Task: estimate the PET-MAD-S 1.6 (machine-learned potential) result for Pb6S5Te (space group P2/m).
Answer: volume of the conventional unit cell (12 atoms) 337.2 Å³ and volume per atom 28.10 Å³

Task: estimate the r2SCAN+rVV10 result for Au2Se (space group Pn-3m).
Answer: volume of the conventional unit cell 167.0 Å³ and number of formula units Z 2

Task: estimate the r2SCAN result for LuMn2 (space group Cmcm).
Answer: conventional cell volume (24 atoms) 438.5 Å³ and volume per atom 18.27 Å³

Q: What does Stillinger-Weber (force field) give for Zn2SSe (space group P63mc)?
A: The volume of the conventional unit cell is 171.4 Å³ and the number of atoms in the cell is 8.

Task: estimate the r2SCAN+rVV10 result for Cs6TiS4 (space group P63mc).
Answer: cell volume V 833.4 Å³ and number of atoms in the cell 22

Q: What does r2SCAN+rVV10 give for HgBe4Se5 (space group P21)?
A: The conventional cell volume (40 atoms) is 759.6 Å³.

Q: What does PBEsol give for Na2CdSnSe4 (space group I-42m)?
A: The cell volume is 392.9 Å³, the number of formula units Z is 2 and the volume per atom is 24.56 Å³.

Q: What does r2SCAN give for CoPt3 (space group I4/mmm)?
A: The volume of the conventional unit cell is 115.7 Å³ and the number of formula units Z is 2.